{"compound": "triclinic C18H16IS8", "space_group": "P-1, no. 2", "method": "r²SCAN+rVV10", "spectral width of the indefinite-permittivity range [eV]": 0.25, "average imaginary part of the interband relative permittivity (800–2500 nm)": 0.34}
{"compound": "triclinic intermetallic Ta2Nb4W", "space_group": "P-1, no. 2", "method": "r2SCAN", "spectral width of the indefinite-permittivity range [eV]": 0.00, "average imaginary part of the interband relative permittivity (800–2500 nm)": 21}
{"compound": "SrPtSb-type BaPtAs", "method": "r²SCAN+rVV10", "spectral width of the indefinite-permittivity range [eV]": 0.53, "average imaginary part of the interband relative permittivity (800–2500 nm)": 9.2}
{"compound": "rhombohedral intermetallic FeCu3", "space_group": "R-3m, no. 166", "method": "r2SCAN", "spectral width of the indefinite-permittivity range [eV]": 0.00, "average imaginary part of the interband relative permittivity (800–2500 nm)": 27}
{"compound": "Ca5In2Sn", "space_group": "I4/mcm", "method": "r2SCAN", "spectral width of the indefinite-permittivity range [eV]": 0.00, "average imaginary part of the interband relative permittivity (800–2500 nm)": 22}
{"compound": "monoclinic intermetallic Ca2Au7Sn2", "space_group": "C2/m, no. 12", "method": "r2SCAN", "spectral width of the indefinite-permittivity range [eV]": 0.00, "average imaginary part of the interband relative permittivity (800–2500 nm)": 42}
{"compound": "monoclinic intermetallic Ba2Pd2Zn3", "space_group": "C2/m, no. 12", "method": "r2SCAN", "spectral width of the indefinite-permittivity range [eV]": 0.00, "average imaginary part of the interband relative permittivity (800–2500 nm)": 35}
{"compound": "monoclinic intermetallic LaPt2Zn3", "space_group": "C2/m, no. 12", "method": "r2SCAN", "spectral width of the indefinite-permittivity range [eV]": 0.00, "average imaginary part of the interband relative permittivity (800–2500 nm)": 45}